magnesium aluminum sulfide (Mg₂Al₂S₅) (#164); derived from diffusion Monte Carlo on cohesion (with LDA's fixed nodes) and from the RPA on formation and cohesion (on r2SCAN's orbitals); shortfall of the RPA's cohesive energy: 0.19 eV per atom
BaAl₂O₇B₂ (#155); derived from diffusion Monte Carlo on cohesion (with LDA's fixed nodes) and from the RPA on formation and cohesion (on r2SCAN's orbitals); shortfall of the RPA's cohesive energy: 0.31 eV per atom
AlSiP (#160); derived from diffusion Monte Carlo on cohesion (with LDA's fixed nodes) and from the RPA on formation and cohesion (on r2SCAN's orbitals); shortfall of the RPA's cohesive energy: 0.15 eV per atom